Simulation summary

CrIr3Ru2 (Amm2)
functional: PBEsol
volume of the unit cell: 159.9 Å³
number of formula units Z: 2

LiAgMnCl$_{6}$ (#163)
functional: r2SCAN+U
volume of the unit cell: 385.2 Å³
number of formula units Z: 2

La2MnNbO6 (P21/c)
functional: r2SCAN+U
volume of the unit cell (Z = 2): 267.0 Å³
volume per atom: 13.35 Å³

NbTi$_{2}$AlB (#123)
functional: PBEsol
volume of the unit cell (Z = 1): 77.15 Å³

Po(NS)(NS$_{2}$)$_{7}$(AsF$_{6}$)$_{8}$ (#8)
functional: rev-vdW-DF2
volume of the unit cell: 2592 Å³
number of atoms in the cell: 160

Sr2Ca4TeSeS4 (C2, monoclinic)
functional: PET-MAD-S 1.6 (machine-learned potential)
volume of the unit cell: 638.8 Å³
number of formula units Z: 2

Nb$_{3}$Cr$_{2}$Mo$_{3}$ (#71)
functional: r2SCAN+rVV10
volume of the unit cell: 245.5 Å³
number of atoms in the cell: 16
volume per atom: 15.35 Å³

rosiaite-type nickel antimonate (#162)
functional: r2SCAN
volume of the unit cell (Z = 1): 102.3 Å³

TaMoSe$_{4}$ (#187)
functional: PBE+D3(BJ)
volume of the unit cell (6 atoms): 123.2 Å³
volume per atom: 20.53 Å³

Lu$_{2}$SO$_{2}$ (#46)
functional: PBEsol
volume of the unit cell: 320.5 Å³
number of atoms in the cell: 20
volume per atom: 16.03 Å³

Nb$_{3}$Tc$_{2}$ (#139)
functional: r2SCAN
volume of the unit cell (10 atoms): 164.4 Å³

Na$_{3}$VP$_{2}$Cl$_{2}$ (#42)
functional: PET-OMat-S (machine-learned potential)
volume of the unit cell: 918.6 Å³
number of atoms in the cell: 32

Ni$_{2}$Cu$_{7}$ (#162)
functional: r2SCAN+rVV10
volume of the unit cell: 99.16 Å³
number of atoms in the cell: 9

Tl$_{4}$IrS$_{4}$ (#12)
functional: HSE06
volume of the unit cell: 412.0 Å³
number of atoms in the cell: 18

ordered Al$_{0.5}$Ga$_{1.5}$Te$_{5}$ (#8)
functional: r2SCAN+rVV10
volume of the unit cell (28 atoms): 912.1 Å³

SrZn$_{6}$ (#123)
functional: PBEsol
volume of the unit cell (Z = 1): 133.8 Å³
volume per atom: 19.11 Å³

Au$_{3}$VSe$_{4}$ (#215)
functional: LDA
volume of the unit cell: 204.6 Å³
number of atoms in the cell: 8

TaFe$_{4}$Sn (#216)
functional: r2SCAN
volume of the unit cell (Z = 4): 335.3 Å³
volume per atom: 13.97 Å³

La2RhAuC (P4/mmm)
functional: r2SCAN
volume of the unit cell (Z = 1): 111.1 Å³

In$_{4}$AlPAs$_{4}$ (#8)
functional: PBEsol
volume of the unit cell (20 atoms): 528.4 Å³
volume per atom: 26.42 Å³

Mn$_{2}$GeO$_{4}$ (manganese orthogermanate) (#62)
functional: r2SCAN+U
volume of the unit cell (28 atoms): 342.4 Å³

In$_{3}$GaAl$_{2}$N$_{6}$ (#156)
functional: rev-vdW-DF2
volume of the unit cell (12 atoms): 162.2 Å³
volume per atom: 13.51 Å³

YAgTeSe (#35)
functional: r2SCAN+D3(BJ)-ATM
volume of the unit cell: 426.8 Å³
number of atoms in the cell: 16

Yb$_{4}$SO$_{3}$ (#221)
functional: PBE
remark: doubtful
volume of the unit cell: 128.8 Å³
number of formula units Z: 1
volume per atom: 16.10 Å³